First-principles data

r²SCAN gives a self-localized hole in vanadium tungsten oxide V2WO8 (space group Cm, monoclinic) a polaron binding energy of 0.37 eV, a trap level above the valence band edge of 1.43 eV and a distortion energy E_dist of 1.06 eV. r2SCAN+rVV10 predicts that the barium gallium selenide Ba2GaSe4 (space group P2_1/m, monoclinic) has a zz component of the Ga electric-field-gradient tensor in its principal axis system of 5.95 ×10²¹ V/m², an EFG asymmetry parameter η at the Ga site of 0.46, a Ga quadrupolar coupling constant C_Q (absolute value) of 24.6 MHz and a highest nuclear quadrupole resonance frequency of gallium of 12.7 MHz. r2SCAN+U gives FrMgCoF6 (space group Imma) a largest sphere-integrated spin magnetisation of 3.15 μB, a mean spin splitting ⟨ΔE_s⟩ of the filled bands (topmost 1 eV) of 0.021 eV, an avg. spin splitting (CBM to CBM + 1 eV) of 0.001 eV and a stabilization energy of the best altermagnetic state over the best competing magnetic state of 0.7 meV per magnetic atom. r2SCAN+rVV10 predicts that Ba2TeSe2 (space group I4/mmm, tetragonal) (remark: has imaginary modes) has a minimum phonon frequency (negative if imaginary) of -8 cm-1, an ω_max of 190 cm-1 and a zone-center wavenumber ν_LO of the highest longitudinal mode of 190 cm-1.